## triclinic Li<sub>5</sub>Fe<sub>5</sub>Si<sub>7</sub>O<sub>24</sub> (No. 1)
r2SCAN+U results
shear modulus G: 27.6 GPa
modulus of elasticity in tension: 70.8 GPa
Poisson's ratio: 0.28
density ρ: 2.65 g cm⁻³
bulk modulus: 53.8 GPa
universal anisotropy index A^U: 0.65

## tetragonal Nb<sub>2</sub>B (No. 140)
r2SCAN meta-GGA results
shear modulus G: 157 GPa
modulus of elasticity in tension: 383 GPa
Poisson's ratio: 0.22
density ρ: 7.92 g cm⁻³
bulk modulus: 230 GPa
universal anisotropy index A^U: 0.13

## tetragonal Ni<sub>5</sub>GeTe<sub>2</sub> (No. 139)
r2SCAN+rVV10 results
shear modulus G: 38.6 GPa
modulus of elasticity in tension: 93.4 GPa
Poisson's ratio: 0.21
density ρ: 8.10 g cm⁻³
bulk modulus: 49.5 GPa
universal anisotropy index A^U: 0.87

## monoclinic Ba<sub>2</sub>InGe<sub>3</sub> (No. 8)
r2SCAN meta-GGA results
shear modulus G: 28.6 GPa
modulus of elasticity in tension: 70.4 GPa
Poisson's ratio: 0.23
density ρ: 5.63 g cm⁻³
bulk modulus: 42.9 GPa
universal anisotropy index A^U: 0.89

## SrIrAs2 (Cmcm)
r2SCAN meta-GGA results
shear modulus G: 34.0 GPa
modulus of elasticity in tension: 90.7 GPa
Poisson's ratio: 0.33
density ρ: 8.33 g cm⁻³
bulk modulus: 90.3 GPa
universal anisotropy index A^U: 0.34

## CsCrF4 (P-62m)
r2SCAN+U results
shear modulus G: 21.7 GPa
modulus of elasticity in tension: 54.2 GPa
Poisson's ratio: 0.25
density ρ: 4.19 g cm⁻³
bulk modulus: 32.1 GPa
universal anisotropy index A^U: 1.6

## monoclinic In<sub>2</sub>Se<sub>3</sub> (No. 8)
r2SCAN+rVV10 results
shear modulus G: 15 GPa
modulus of elasticity in tension: 40 GPa

## YSiTe3 (P-1)
r2SCAN+rVV10 results
shear modulus G: 14 GPa
modulus of elasticity in tension: 33 GPa

## orthorhombic YMnIr (No. 74)
r2SCAN meta-GGA results
shear modulus G: 57 GPa
modulus of elasticity in tension: 148 GPa

## BaNiP2 (Pmma)
r2SCAN meta-GGA results
shear modulus G: 21 GPa
modulus of elasticity in tension: 55 GPa

## tetragonal HfZr<sub>4</sub>N<sub>4</sub> (No. 87)
r2SCAN meta-GGA results
shear modulus G: 123 GPa
modulus of elasticity in tension: 312 GPa
Poisson's ratio: 0.27
density ρ: 8.29 g cm⁻³
bulk modulus: 223 GPa
universal anisotropy index A^U: 0.10

## tetragonal BaCu<sub>2</sub>S<sub>2</sub> (No. 141)
r2SCAN meta-GGA results
shear modulus G: 12.5 GPa
modulus of elasticity in tension: 34.1 GPa
Poisson's ratio: 0.36
density ρ: 4.36 g cm⁻³
bulk modulus: 40.6 GPa
universal anisotropy index A^U: 2.9